Q: What does r2SCAN meta-GGA give for YIr₂GeSi (space group P4/nmm, no. 129)?
A: The Y 4d PDOS at E_F (states/eV/Y atom) is 0.56, the Ir 5d PDOS at E_F (states/eV/Ir atom) is 0.34, the Ge 4s PDOS at E_F (states/eV/Ge atom) is 0.021, the Ge 4p PDOS at E_F (states/eV/Ge atom) is 0.34 and the Si 3p PDOS at E_F (states/eV/Si atom) is 0.22.

Q: What does HSE06 hybrid DFT give for TlSmMo₂O₈ (space group P4/nnc, no. 126)?
A: The electronic part of the relative permittivity (ε_el) is 3.84, the optical refractive index is 1.96, the n_max − n_min is 0.016, the optical reflectivity at photon energies below E_g is 0.105 and the electronic polarisability is 21.6 Å³ per formula unit.